[HSEsol] K2SrMgSb2 in Pmc21: unit cell volume (Z = 2) = 395.4 Å³, volume per atom = 32.95 Å³
[LDA] Pd5Cu2 in C2/m: unit cell volume (14 atoms) = 185.5 Å³
[r2SCAN] Au1 Na4 Pu3 S8 in C2/m: unit cell volume (Z = 2) = 741.1 Å³
[PBE+D3(BJ)] NbWS2Se2 in P3m1: unit cell volume (6 atoms) = 115.2 Å³
[r²SCAN+rVV10] Cs1 Hg3 Pt1 in Pm-3m: unit cell volume (Z = 1) = 151.0 Å³, volume per atom = 30.19 Å³
[PBEsol] Cu1 O1 Rb1 in Cmcm: unit cell volume (Z = 4) = 277.1 Å³
[PBEsol] LiMnAs in P4/nmm: unit cell volume (6 atoms) = 85.93 Å³
[PET-OMAD-S (machine-learned potential)] Ge2Si3C5 in R3m: unit cell volume (hexagonal axes) = 328.7 Å³, number of formula units Z = 3, volume per atom = 10.96 Å³
[PET-OMAD-S (machine-learned potential)] Nb2 Ru1 Si4 Zr1 in Pm: unit cell volume (8 atoms) = 120.5 Å³
[HSE06] KCaI3 in R-3: unit cell volume (hexagonal axes, 30 atoms) = 1383 Å³
[PET-OMAD-S (machine-learned potential)] zinc-blende AlP in F-43m: unit cell volume = 163.7 Å³, number of formula units Z = 4, volume per atom = 20.47 Å³
[r2SCAN] Hf2Al3C4 in P3m1: unit cell volume = 106.0 Å³, number of formula units Z = 1, volume per atom = 11.78 Å³